Computed values

At the DFT-r2SCAN level, tetragonal ordered Cd0.25Zn0.75S (I-42m, tetragonal) shows a volume per atom of 20.9 A^3/atom. Experiment gives Ir2Si (Pnma) a density of 17.066 g/cm³ (X-ray). At the DFT-r2SCAN level, orthorhombic Ir2Si (Pnma, orthorhombic) shows a lattice parameter along the a axis of 5.292 Å, a unit cell dimension b of 3.992 Å, a lattice constant c of 7.681 Å, a density of 16.89 g cm⁻³, an average nearest-neighbor distance ⟨dNN⟩ of 2.427 Å and an average distance d_avg from Si to the 7 nearest atoms of 2.480 Å. At the OFR2 level, tetragonal Fr2PtF5 (P4/mmm, tetragonal) (remark: doubtful: it includes the strain energy of another functional's geometry) shows a formation energy of -2.07 eV atom⁻¹. According to DFT-r2SCAN, tetragonal PtRhNiAl3 (I4/mmm, tetragonal) has a lattice parameter along the a axis of 4.094 Å, a lattice constant c of 18.76 Å, a density of 9.242 g cm⁻³ and an average nearest-neighbor distance ⟨dNN⟩ of 2.548 Å. At the r2SCAN+rVV10 level, triclinic C9H6S2 (P-1, triclinic) shows a band gap pressure coefficient of -103 meV/GPa, a theoretical hydrostatic deformation potential of the gap (dE_g/dlnV) of 1.23 eV, a theoretical rate of change of the minimum vertical gap with the natural logarithm of volume of 1.23 eV and an inverse volume compressibility of 11.9 GPa. At the DFT-r2SCAN level, monoclinic Ba12Ir2Au5 (C2/m, monoclinic) shows a DOS at EF with SOC of 0.62 per eV per atom. At the DFT-r2SCAN level, trigonal InAl2F9 (P321, trigonal) (remark: signs depend on the cell's orientation) shows an electronic contribution to the Pockels coefficient r41 of 0.00 pm/V and an electronic contribution to the Pockels coefficient r11 of -0.21 pm/V. According to r2SCAN+rVV10, triclinic C16H10N4O4 (P-1, triclinic) has an electron DOS effective mass of 9.2 m0, an effective density of states at the conduction band edge at room temperature of 7e+20 cm⁻³, an energy of the next conduction band above the lowest one of 0.14 eV, a hole effective mass of 11 m0, a mh* (DOS) of 6.4 m0 and a valence band effective density of states Nv at room temperature of 4.1e+20 cm⁻³. At the DFT-HSE06 level, rhombohedral K4IO6 (R-3c, rhombohedral) shows a theoretical Eg^dir of 0.78 eV. At the DFT-r2SCAN level, tetragonal Zr4FeZn (P4/mcc, tetragonal) shows a single-crystal elastic constant C11 of 133 GPa, a single-crystal elastic constant C12 of 99.2 GPa, a single-crystal elastic constant C13 of 83.9 GPa, a single-crystal elastic constant C33 of 113 GPa, a single-crystal elastic constant C44 of 29.6 GPa and a single-crystal elastic constant C66 of 23.8 GPa. According to DFT-r2SCAN, IrCu2Al4 (Cmmm) has a real part of the relative permittivity at 633 nm of 7.5 and an imaginary permittivity ε″ at 633 nm of 15. At the r2SCAN+DMFT at 600 K with a fixed double counting level, SrFe2Ge2 (C2/m) shows a smaller of the magnetic-ion shares of the valence and conduction band edge states in DMFT, taken as 0 when no gap exists or a wide band sets it of 0.00 % and an average long-lived magnetic moment of the Fe atoms from DMFT of 1.37 μB.